Formula, Space group, Case, Method, Calculated band gap [eV], measured
tetragonal beryllium hydride, "I-42d, no. 122", -3.6% [100] uniaxial strain, RS-DDH, 6.85, -
monoclinic C11H14N2O5, "P21, no. 4", -, hybrid DFT (HSE06), 4.75, -
cubic SnCoMnZr, "F-43m, no. 216", -, hybrid DFT (HSE06), 1.01, -
monoclinic AlAcBaS4, "P21/m, no. 11", -, hybrid DFT (HSE06), 2.86, -
monoclinic carbon tetrafluoride, "C2/c, no. 15", -, GW (G0W0@r2SCAN), 15.59, -
orthorhombic In2La2BaS7, "Pbam, no. 55", -, hybrid DFT (HSE06), 2.27, -
galena (lead sulfide), "Fm-3m, no. 225", -, evGW@r2SCAN, 0.89, band gap 0.41 eV (bulk)
tetragonal ordered Cd0.5Zn0.5SiAs2, "I-42m, no. 121", -, hybrid DFT (HSE06), 0.56, -
tetragonal Mn6GePo4, "P4/nmm, no. 129", -, hybrid DFT (HSE06), 0.83, -
monoclinic VNbMgO2F8, "Cm, no. 8", +3.6% [100] uniaxial strain, HSE06+D3(BJ), 4.81, -
tetragonal ordered Sc0.5In0.5N, "I41/amd, no. 141", at 7.5 GPa, hybrid DFT (HSE06), 2.71, -
FrPtF6, R-3m, +1% biaxial strain in the (0001) plane, DFT (PBEsol), 0.00, -